Simulation summary

K2NaFe3O6 (Cmc21) / r2SCAN+U / maximum local magnetic moment 3.69 μB / μ_0M_s 0.00 T / E(lowest non-FM order) − E(FM) -256 meV per magnetic atom
monoclinic TlKO (C2/m) / HSE06 with spin–orbit coupling / electrical conductivity per relaxation time σ/τ of the undoped material in its most conductive direction at 900 K 0.00013 ×10¹⁸ per Ω m s / σ/τ (no doping, second principal direction, T = 900 K) 0.00011 ×10¹⁸ per Ω m s / smallest principal value of intrinsic σ/τ at 900 K 9.8e-05 ×10¹⁸ per Ω m s
orthorhombic Y4SeS5 (Immm) / r2SCAN+rVV10 / cell volume per atom 24.5 Å³ per atom
tetragonal CuAgZnPd (P4mm) / PET-OMAD-S (machine-learned potential) / cell volume per atom 13.9 Å³ per atom
hexagonal cobalt monogermanide (P63/mmc) / r2SCAN meta-GGA / enthalpy of formation 0.01 eV/atom
hexagonal Pt2SrB (P6222) / r2SCAN meta-GGA / wavelength of the dip in R(λ) 410 nm / reflectivity at the dip wavelength 40 %
monoclinic Sn4La3Ge2 (C2/m) / HSE06 hybrid DFT / Debye temperature derived from elastic moduli 232.2 K
rhombohedral Co2Fe7Y3 (R-3m) / r2SCAN meta-GGA / ⟨q_Bader⟩(Y) 1.50 e / ⟨q_Bader⟩(Fe) -0.48 e / ⟨q_Bader⟩(Co) -0.58 e
vertical GeH/PbBi2Te4 heterostructure of monolayers / r2SCAN+rVV10 / areal binding energy 8.48 meV/Å² / interlayer distance 2.88 Å / dipole-induced potential step at the interface -0.0109 eV
orthorhombic FeAg2GeSe4 (Pmn21) / PBEsol+DMFT (remark: not the ground state) / largest lasting magnetic moment of any d shell in the paramagnetic regime 3.797 μB / maximum instantaneous local moment of a d shell 3.854 μB
Na2TlCl3 (Pmc21) / r2SCAN+rVV10 / ⟨q_Bader⟩(Na) 0.88 e / ⟨q_Bader⟩(Tl) 0.72 e / ⟨q_Bader⟩(Cl) -0.82 e
hexagonal Al6Au5O12 (P-62m) / r2SCAN meta-GGA / cell volume per atom 11.3 Å³ per atom
CaYNiO4 (I4mm) / HSE06 hybrid DFT / largest sphere-integrated Ni moment magnitude 1.09 μB
Ba2ZnMoO6 (Fm-3m) / r2SCAN shifted to the HSE06 gap / direct-transition absorption onset at α = 10 × 10⁴ cm⁻¹ 3.96 eV / optical absorption coefficient for vertical transitions at a wavelength of 589 nm 0.00 per μm / ideal solar cell efficiency for a 0.5 μm thick absorber with direct absorption only 0.3 %
triclinic Fe2Zr13 (P-1) / r2SCAN meta-GGA / rigidity modulus 35.5 GPa / Young modulus 94.4 GPa / Poisson ratio 0.33 / ρ 6.67 g/cm^3 / bulk modulus B 92.0 GPa / universal anisotropy 0.16
antifluorite dipotassium sulfide / r2SCAN with spin–orbit coupling / spin splitting of the valence band 0.00 meV / valence-band spin-splitting constant 0.00 eV Å / SOC-induced conduction-band spin splitting 0.00 meV / conduction band spin splitting parameter α_c 0.00 eV Å